hexagonal CaIn<sub>2</sub>Sb<sub>2</sub> (P6<sub>3</sub>/mmc) by r²SCAN+rVV10 => hull distance 0.0 meV atom⁻¹, cohesive energy of the solid 3.19 eV per atom, DOS at the Fermi level 0.03 per eV per atom, γ<sub>band</sub> 0.40 mJ/(mol K²), density 5.38 g/cc, spin-orbit-corrected formation energy per atom -0.572 eV per atom
tetragonal Y<sub>2</sub>Ni<sub>3</sub>P<sub>4</sub> (P-4m2) by DFT (r2SCAN) => hull distance 2 meV atom⁻¹, cohesive energy of the solid 5.10 eV per atom, DOS at the Fermi level 0.31 per eV per atom, γ<sub>band</sub> 6.66 mJ/(mol K²), density 5.83 g/cc
cubic ScCo<sub>2</sub>Al (Fm-3m) by DFT (r2SCAN) => hull distance 4 meV atom⁻¹, cohesive energy of the solid 4.69 eV per atom, DOS at the Fermi level 0.31 per eV per atom, γ<sub>band</sub> 2.88 mJ/(mol K²), density 5.99 g/cc
ZrCo4Pt (F-43m) by DFT (r2SCAN) => hull distance 80 meV atom⁻¹, cohesive energy of the solid 5.37 eV per atom, DOS at the Fermi level 1.17 per eV per atom, γ<sub>band</sub> 16.62 mJ/(mol K²), density 11.04 g/cc, spin-orbit-corrected formation energy per atom -0.319 eV per atom
orthorhombic TlPb<sub>3</sub>S<sub>4</sub> (Pmmm) by r²SCAN+rVV10 => hull distance 21 meV atom⁻¹, cohesive energy of the solid 3.56 eV per atom, DOS at the Fermi level 0.22 per eV per atom, γ<sub>band</sub> 4.24 mJ/(mol K²), density 7.70 g/cc, spin-orbit-corrected formation energy per atom -0.462 eV per atom
orthorhombic Ca<sub>2</sub>LaGa<sub>3</sub> (Cmmm) by DFT (r2SCAN) => hull distance 81 meV atom⁻¹, cohesive energy of the solid 3.30 eV per atom, DOS at the Fermi level 0.42 per eV per atom, γ<sub>band</sub> 5.88 mJ/(mol K²), density 4.70 g/cc
rhombohedral Ca<sub>4</sub>Zn<sub>2</sub>In (R-3m) by DFT (r2SCAN) => hull distance 94 meV atom⁻¹, cohesive energy of the solid 2.22 eV per atom, DOS at the Fermi level 0.70 per eV per atom, γ<sub>band</sub> 11.55 mJ/(mol K²), density 3.34 g/cc
MgCu4Ge (F-43m) by DFT (r2SCAN) => hull distance 73 meV atom⁻¹, cohesive energy of the solid 3.56 eV per atom, DOS at the Fermi level 0.13 per eV per atom, γ<sub>band</sub> 1.86 mJ/(mol K²), density 7.21 g/cc
tetragonal PbY<sub>2</sub>O<sub>2</sub> (I4/mmm) by DFT (r2SCAN) => hull distance 0.0 meV atom⁻¹, cohesive energy of the solid 6.15 eV per atom, DOS at the Fermi level 0.24 per eV per atom, γ<sub>band</sub> 2.80 mJ/(mol K²), density 6.71 g/cc, spin-orbit-corrected formation energy per atom -2.820 eV per atom
monoclinic K<sub>3</sub>CaPu<sub>2</sub>O<sub>6</sub> (C2/m) by r²SCAN+U => hull distance 0.0 meV atom⁻¹, DOS at the Fermi level 0.31 per eV per atom, γ<sub>band</sub> 8.8 mJ/(mol K²), density 6.13 g/cc, N(E<sub>F</sub>) including spin-orbit coupling 0.39 per eV per atom
NiAuAl2 (P4/mmm) by DFT (r2SCAN) => hull distance 78 meV atom⁻¹, cohesive energy of the solid 4.28 eV per atom, DOS at the Fermi level 0.23 per eV per atom, γ<sub>band</sub> 2.16 mJ/(mol K²), density 9.29 g/cc, spin-orbit-corrected formation energy per atom -0.477 eV per atom
SrPd4In2 (I4/mcm) by DFT (r2SCAN) => hull distance 6 meV atom⁻¹, cohesive energy of the solid 3.95 eV per atom, DOS at the Fermi level 0.42 per eV per atom, γ<sub>band</sub> 6.93 mJ/(mol K²), density 8.70 g/cc
monoclinic La<sub>6</sub>Ir<sub>3</sub>Au<sub>2</sub> (C2/m) by DFT (r2SCAN) => hull distance 27 meV atom⁻¹, cohesive energy of the solid 5.53 eV per atom, DOS at the Fermi level 0.53 per eV per atom, γ<sub>band</sub> 13.6 mJ/(mol K²), density 8.93 g/cc, spin-orbit-corrected formation energy per atom -0.790 eV per atom
MoPdP2 (P63/mmc) by DFT (r2SCAN) => hull distance 76 meV atom⁻¹, cohesive energy of the solid 4.65 eV per atom, DOS at the Fermi level 0.24 per eV per atom, γ<sub>band</sub> 2.32 mJ/(mol K²), density 7.28 g/cc
orthorhombic YPd<sub>3</sub>Au<sub>4</sub> (Immm) by DFT (r2SCAN) => hull distance 18 meV atom⁻¹, cohesive energy of the solid 4.25 eV per atom, DOS at the Fermi level 0.35 per eV per atom, γ<sub>band</sub> 6.56 mJ/(mol K²), density 14.27 g/cc, spin-orbit-corrected formation energy per atom -0.488 eV per atom
HfTa2Si2 (P4/mbm) by DFT (r2SCAN) => hull distance 65 meV atom⁻¹, cohesive energy of the solid 7.02 eV per atom, DOS at the Fermi level 0.21 per eV per atom, γ<sub>band</sub> 2.50 mJ/(mol K²), density 12.22 g/cc, spin-orbit-corrected formation energy per atom -0.704 eV per atom